Simulation summary

[r2SCAN meta-GGA] tetragonal zirconium titanium zinc carbide (ZrTi2ZnC) in P4/mmm, No. 123: ε1 at 633 nm = 9.3, dielectric loss factor ε″ at 633 nm wavelength = 20
[r2SCAN meta-GGA] Nb3AuC in Cmcm: ε1 at 633 nm = 3.4, dielectric loss factor ε″ at 633 nm wavelength = 26
[r2SCAN meta-GGA] monoclinic Pd-Cu-Au compound Pd2CuAu2 in C2/m, No. 12: ε1 at 633 nm = -8.2, dielectric loss factor ε″ at 633 nm wavelength = 16
[r2SCAN meta-GGA] tetragonal Y-Pt-Cu-Au compound Y2Pt5Cu2Au in P4/mbm, No. 127: ε1 at 633 nm = -2.8, dielectric loss factor ε″ at 633 nm wavelength = 23
[r²SCAN+rVV10] tetragonal calcium bismuth telluride (Ca3BiTe4) in I4/mmm, No. 139: ε1 at 633 nm = 3.6, dielectric loss factor ε″ at 633 nm wavelength = 0.30
[r2SCAN meta-GGA] monoclinic Rh-Cu-Zn compound Rh2CuZn in C2/m, No. 12: ε1 at 633 nm = -12, dielectric loss factor ε″ at 633 nm wavelength = 21
[r2SCAN meta-GGA] orthorhombic titanium aluminum nitride (Ti4AlN2) in Cmcm, No. 63: ε1 at 633 nm = 2.7, dielectric loss factor ε″ at 633 nm wavelength = 20
[r2SCAN meta-GGA] Sr3MgCu3 in Cmcm: ε1 at 633 nm = -12, dielectric loss factor ε″ at 633 nm wavelength = 10
[r2SCAN meta-GGA] tetragonal Cu-Au-Sn compound Cu2Au2Sn in P4/mbm, No. 127: ε1 at 633 nm = -16, dielectric loss factor ε″ at 633 nm wavelength = 17
[r2SCAN meta-GGA] YAgIn in Pnma: ε1 at 633 nm = -3.2, dielectric loss factor ε″ at 633 nm wavelength = 10
[r2SCAN meta-GGA] hexagonal Ni-In-Ga compound Ni3InGa2 in P6/mmm, No. 191: ε1 at 633 nm = -9.1, dielectric loss factor ε″ at 633 nm wavelength = 16
[r2SCAN meta-GGA] orthorhombic Sr-Rh-Ga compound SrRhGa4 in Cmcm, No. 63: ε1 at 633 nm = -13, dielectric loss factor ε″ at 633 nm wavelength = 20
[r2SCAN meta-GGA] tetragonal La-Cu-Au-Al compound La5Cu2Au3Al15 in I4mm, No. 107: ε1 at 633 nm = -3.5, dielectric loss factor ε″ at 633 nm wavelength = 26
[r2SCAN meta-GGA] orthorhombic ruthenium aluminum germanide (Ru5Al6Ge) in Immm, No. 71: ε1 at 633 nm = 2.1, dielectric loss factor ε″ at 633 nm wavelength = 22
[r2SCAN meta-GGA] TaCoRuGa in F-43m: ε1 at 633 nm = 16, dielectric loss factor ε″ at 633 nm wavelength = 16
[r2SCAN meta-GGA] Cu2Ag2Au5 in C2/m: ε1 at 633 nm = -11, dielectric loss factor ε″ at 633 nm wavelength = 7.1
[r²SCAN+rVV10] Y4AlTe3 in Cmmm: ε1 at 633 nm = 1.7, dielectric loss factor ε″ at 633 nm wavelength = 7.8
[r2SCAN meta-GGA] hexagonal Tc-Pd compound Tc3Pd in P63/mmc, No. 194: ε1 at 633 nm = 8.9, dielectric loss factor ε″ at 633 nm wavelength = 55
[r2SCAN meta-GGA] monoclinic Pd8SiTe2 in C2/m, No. 12: ε1 at 633 nm = -3.4, dielectric loss factor ε″ at 633 nm wavelength = 18
[r2SCAN meta-GGA] HfFePt2 in I4/mmm: ε1 at 633 nm = 6.2, dielectric loss factor ε″ at 633 nm wavelength = 26
[r2SCAN meta-GGA] orthorhombic Ba-Mg-Ag compound BaMg5Ag2 in Immm, No. 71: ε1 at 633 nm = -14, dielectric loss factor ε″ at 633 nm wavelength = 11
[r2SCAN meta-GGA] hexagonal La-Ni-Au compound LaNi3Au2 in P6/mmm, No. 191: ε1 at 633 nm = -2.7, dielectric loss factor ε″ at 633 nm wavelength = 22
[r2SCAN meta-GGA] YMg4Pd5 in P4/mmm: ε1 at 633 nm = -9.6, dielectric loss factor ε″ at 633 nm wavelength = 9.9
[r2SCAN meta-GGA] monoclinic La-Mg-Ag compound La3Mg2Ag4 in C2/m, No. 12: ε1 at 633 nm = -11, dielectric loss factor ε″ at 633 nm wavelength = 12